DFT results

HSE run on delta-Ni2Al3 finished: cell volume = 67.51 Å³, number of formula units Z = 1
MS-B86bl run on TaNbO5 (space group P4/nmm) finished: cell volume V (Z = 2) = 204.3 Å³
r²SCAN+U+rVV10 run on Cs2YMn3Cl12 (space group R-3m) finished: unit-cell volume (hexagonal axes, Z = 3) = 1649 Å³
r²SCAN run on Nb11Pd9Te4 (space group C2/m) finished: cell volume V (Z = 2) = 965.8 Å³
HISS run on scheelite-type CaWO4 finished: volume of the conventional unit cell = 310.3 Å³, number of formula units Z = 4
GGA-PBEsol run on Ti5NbC3N3 (space group Cm) finished: unit cell volume = 235.6 Å³, number of formula units Z = 2, volume per atom = 9.815 Å³
PET-OMat-S+D3(BJ) (machine-learned potential) run on cubic Y2O3 (space group Ia-3) finished: unit-cell volume = 1188 Å³, number of formula units Z = 16
HISS run on Hf3ZrN (space group Pm-3m) finished: unit-cell volume = 92.25 Å³, number of atoms in the cell = 5
r²SCAN run on Pd2B (space group P4_2/mnm) finished: unit-cell volume = 77.76 Å³, number of formula units Z = 2
r²SCAN run on TiTa3Zr2N6 (space group R32) finished: unit cell volume (hexagonal axes, 36 atoms) = 391.2 Å³
r²SCAN run on La6BiO12 (space group R-3) finished: unit cell volume (hexagonal axes, Z = 3) = 943.9 Å³
r²SCAN+D3(BJ) run on Na2HgTe2 (space group I4/mmm) finished: conventional cell volume = 355.5 Å³, number of formula units Z = 2, volume per atom = 35.55 Å³
r²SCAN+rVV10 run on Mg2AtBr3 (space group P-3m1) finished: cell volume V = 356.8 Å³, number of atoms in the cell = 12
PBE+D4 run on chalcopyrite AgInSe2 finished: volume of the conventional unit cell (16 atoms) = 447.3 Å³
HSE run on Cu2AgSnP7 (space group P-1) finished: volume of the conventional unit cell = 409.4 Å³, number of formula units Z = 2
r²SCAN run on Hf4Pt2In5 (space group P2/m) finished: volume of the unit cell = 231.1 Å³, number of atoms in the cell = 11, volume per atom = 21.01 Å³
MACE-MPA-0 (machine-learned potential) run on HfPt2Au (space group P4/mmm) finished: unit cell volume (4 atoms) = 67.36 Å³
r²SCAN run on Ti3NiH (space group P4_2/mmc) finished: volume of the conventional unit cell (10 atoms) = 125.8 Å³
r²SCAN+D3(BJ) run on SnSTe (space group P21/c) finished: unit cell volume (Z = 4) = 400.9 Å³
r²SCAN+rVV10 run on Ag3GaI4 (space group P1) finished: unit-cell volume (Z = 10) = 2591 Å³, volume per atom = 32.39 Å³
r²SCAN+rVV10 run on K2PoCl6 (space group P2_1/c) finished: unit-cell volume (Z = 2) = 529.2 Å³, volume per atom = 29.40 Å³
BEEF-vdW run on V3Fe (space group Pm-3n) finished: cell volume V (Z = 2) = 100.6 Å³
GGA-PBEsol run on CoNi3Mn2 (space group P2/m) (remark: not the ground state) finished: volume of the conventional unit cell (Z = 1) = 64.46 Å³
r²SCAN run on LaYMn2Al6 (space group Fm-3m) finished: unit-cell volume = 759.2 Å³, number of formula units Z = 4
GGA-PBEsol run on Y2Rh2In (space group Immm) finished: unit cell volume = 206.9 Å³, number of atoms in the cell = 10
rev-vdW-DF2 run on AuAsS2 (space group Pm) finished: unit cell volume = 95.12 Å³, number of atoms in the cell = 4
GGA-PBEsol run on ScGa2AlN4 (space group P2/m) finished: cell volume = 77.03 Å³, number of atoms in the cell = 8, volume per atom = 9.629 Å³
r²SCAN+D3(BJ) run on Hf2Zr2S7Se (space group P3m1) finished: cell volume V = 273.3 Å³, number of atoms in the cell = 12
r²SCAN+U+rVV10 run on Rb2LiTiBr6 (space group C2/m) finished: unit cell volume (Z = 2) = 593.4 Å³
r²SCAN run on Ca5Mg19Si12 (space group P-62m) finished: volume of the unit cell (36 atoms) = 767.5 Å³, volume per atom = 21.32 Å³
HISS run on CuAu-I-type MnNi finished: cell volume (2 atoms) = 26.00 Å³, volume per atom = 13.00 Å³
GGA-PBEsol run on Li24NiZn7P4 (space group P3m1) finished: unit-cell volume = 486.0 Å³, number of formula units Z = 1